Computed values

compound  symmetry  functional  theoretical energy gap [eV]
rhombohedral GeW8  R-3, no. 148  r²SCAN  0.00
CoIrAs6  C2/m  HSE06  0.34